Formula	Space group	Functional	Volume of the unit cell (Z = 4) [Å³]
PaSBr3	#12	r²SCAN+rVV10	599.0